Simulation summary

Hf₃Ni₂Ru in P4/mmm; r2SCAN; electrons per atom (filled shells, Hf 5d): 3.0; band centre from the Fermi level (filled shells, Hf 5d): -2.86 eV; electrons per atom (filled shells, Ni 3d): 8.8; band centre from the Fermi level (filled shells, Ni 3d): -2.33 eV; electrons per atom (filled shells, Ru 4d): 7.4; band centre from the Fermi level (filled shells, Ru 4d): -2.95 eV
kesterite Cu₂ZnSnSe₄; r2SCAN; mean on site force constant (Cu): 61 N/m; mean on site force constant (Zn): 92 N/m; mean on site force constant (Sn): 171 N/m; mean on site force constant (Se): 130 N/m